First-principles data

r2SCAN+rVV10 predicts that K3SbSe3 (space group P213) has a mean K on-site force constant of 31 N/m, a mean Sb on-site force constant of 152 N/m and a mean Se on-site force constant of 75 N/m.
r2SCAN meta-GGA gives Mo3Al8 (space group C2/m) a mean Mo on-site force constant of 262 N/m and a mean Al on-site force constant of 154 N/m.
r2SCAN+rVV10 predicts that Ag2BaSe4Si (space group I222) has a mean Ag on-site force constant of 50 N/m, a mean Ba on-site force constant of 59 N/m, a mean Si on-site force constant of 242 N/m and a mean Se on-site force constant of 119 N/m.
r2SCAN meta-GGA predicts that beta-SbO2 (space group C2/c) has a mean Sb on-site force constant of 396 N/m and a mean O on-site force constant of 225 N/m.
r2SCAN+U predicts that Ba4Mn2O7 (space group Cmce) has a mean Ba on-site force constant of 111 N/m, a mean Mn on-site force constant of 308 N/m and a mean O on-site force constant of 128 N/m.
r2SCAN meta-GGA gives AsCuMg (space group P4/nmm) a mean Mg on-site force constant of 65 N/m, a mean Cu on-site force constant of 51 N/m and a mean As on-site force constant of 116 N/m.
r2SCAN+U predicts that FeO8Rh3Zn2 (space group R-3m) has a mean Zn on-site force constant of 151 N/m, a mean Fe on-site force constant of 209 N/m, a mean Rh on-site force constant of 514 N/m and a mean O on-site force constant of 236 N/m.
r2SCAN meta-GGA gives TiAl3-type InPd3 a mean Pd on-site force constant of 117 N/m and a mean In on-site force constant of 119 N/m.
r2SCAN+rVV10 predicts that Ba2SnTe3 (space group P-3m1) has a mean Ba on-site force constant of 62 N/m, a mean Sn on-site force constant of 30 N/m and a mean Te on-site force constant of 54 N/m.
r2SCAN+rVV10 predicts that Ba5In4Te4S7 (space group Imm2) has a mean Ba on-site force constant of 64 N/m, a mean In on-site force constant of 147 N/m, a mean Te on-site force constant of 86 N/m and a mean S on-site force constant of 96 N/m.
r2SCAN meta-GGA gives FeSiZr (space group Pnma) a mean Zr on-site force constant of 199 N/m, a mean Fe on-site force constant of 146 N/m and a mean Si on-site force constant of 193 N/m.
r2SCAN meta-GGA predicts that IrLiNd2O6 (space group P2_1/c) has a mean Li on-site force constant of 50 N/m, a mean Nd on-site force constant of 188 N/m, a mean Ir on-site force constant of 693 N/m and a mean O on-site force constant of 184 N/m.